DFT results

formula, theory, work of separation [J/m²], shortest distance across [Å], interface dipole [eV]
trigonal lithium hexafluorozirconate (10-10) grown on tetragonal copper gallium diselenide (101), r2SCAN+rVV10, 0.208, 2.50, -0.101